* Hg2(AsO4)F in C2/c, Gd on Hg's site, site 8f at 0.05 0.25 0.49: r²SCAN with HSE06 band edges (remark: further charges may be stable; 4f levels left out) (+/0) defect level above the top of the valence band 2.18 eV, donor ionization energy (+/0) 0.03 eV